DFT results

1. Sr2YSbO6 (space group P21/c, No. 14): r²SCAN ρ 5.69 g/cm³, energy relative to competing phases -72 meV per atom, E_coh 5.67 eV/atom
2. ZnMnF4 (space group P21/c): r2SCAN+U C46 -20.7 GPa